| formula | space group | functional | refractive index perpendicular to the c axis at 589 nm | refractive index nc at 589 nm |
|---|---|---|---|---|
| K2AgCl4 | P4/mmm, No. 123 | r2SCAN+rVV10 shifted to the HSE06 gap | 1.01 | 1.58 |